DFT results

Formula & Symmetry & Theory & Remark & Result \\
\hline
Ca2CrReO6 & P21/c & r2SCAN+rVV10 & - & net moment 1.0 μB/formula unit \\
Ti3Ta2Re4Pd & P4/mmm & DFT-r2SCAN & - & net magnetic moment per f.u. 0.00 μB \\
NpAcO4 & P21/c & DFT-PBEsol & the magnetic order is undecided & net magnetic moment 2.00 μB/formula unit \\
LuTlSe2 & R-3m & HSEsol & - & magnetic moment per formula unit 0.00 μB \\
Heusler GaCo2Mn & - & PW91 & - & magnetic moment per formula unit 4.08 μB \\
Ca4TlO5 & I4/m & r2SCAN+rVV10 & - & magnetic moment per formula unit 0.00 μB \\
Hf2MnFe3 & R-3m & mBEEF & - & total magnetic moment 7.32 μB per formula unit \\
MoW3S8 & P-6m2 & r2SCAN+rVV10 & - & total magnetic moment 0.00 μB per formula unit \\
ScP (scandium phosphide) & F-43m & HSEsol & - & total spin moment 0.00 μB/formula unit \\
As4S3 (tetraarsenic trisulfide) & R3 & r2SCAN+rVV10 & - & magnetic moment 0.00 μB per formula unit \\
Ni2BeSi2 & P4/mmm & DFT-r2SCAN & - & total magnetic moment per formula unit 0.00 μB \\
Co8Mn3AlGa4 & Pm-3m & DFT-PBEsol & another spin order may be lower & total magnetic moment 12.38 μB/formula unit \\
Sr2FeRuO6 & I4/m & DFT-r2SCAN & - & total spin moment 0.00 μB/formula unit \\
ZnMoO4 & P2/c & DFT-HSE06 & - & net magnetic moment 0.00 μB/formula unit \\
Ga3Cr2Si & P4mm & DFT-r2SCAN & - & total spin moment 0.7 μB/formula unit \\
Al5Au3Y2 & Cmc21 & DFT-r2SCAN & - & magnetic moment per formula unit 0.00 μB \\
MnFe2Ga & Fm-3m & DFT (LDA) & not the ground state & total spin moment 2.10 μB/formula unit \\
HfTaV2S8 & P2/m & DFT-r2SCAN & doubtful: the cells may be in different spin or electronic states, so their differences needn't come from the stated change; another spin order may be lower & total magnetic moment 2.79 μB/formula unit \\
Pd2MnMg & I4/mmm & DFT-r2SCAN & - & net moment per formula unit 0.00 μB \\
cubic Laves phase Fe2Y & - & DFT-r2SCAN & - & total magnetic moment per formula unit 3.7 μB \\
Ge5Te6 & R-3m & HSEsol & - & magnetic moment 0.00 μB per formula unit \\
Co2SrAs2 & I4/mmm & DFT-PBE & other calculations of this phase find no net moment & net magnetic moment per f.u. 1.02 μB \\
Fe13Ga3 & Amm2 & BEEF-vdW & - & total spin moment per formula unit 30.58 μB \\
GaNiHf & P-62m & DFT-r2SCAN & - & magnetic moment 0.00 μB per formula unit \\
Mg2LiCsO3 & Ama2 & DFT-r2SCAN & - & total magnetic moment per formula unit 0.00 μB \\
Zn3Te2I2 & Pmn21 & r2SCAN+D4 & - & magnetic moment 0.00 μB per formula unit \\
TiAlO3 & R3c & DFT (LDA) & another spin order may be lower & total magnetic moment 1.00 μB/formula unit \\
In6Sc5 & Immm & DFT-r2SCAN & - & total spin moment per formula unit 1.23 μB \\
full-Heusler AlFeCo2 & - & DFT-r2SCAN & - & M_tot 5.02 μB per formula unit \\
TlCdZr2 & Cmmm & DFT-r2SCAN & - & magnetic moment per formula unit 0.00 μB \\
KH2PO4 (KDP) & P1 & r2SCAN+rVV10 & - & net magnetic moment 0.00 μB per formula unit \\
PtCu2Ni4 & P-1 & N12 & another spin order may be lower & total magnetic moment 1.76 μB/formula unit \\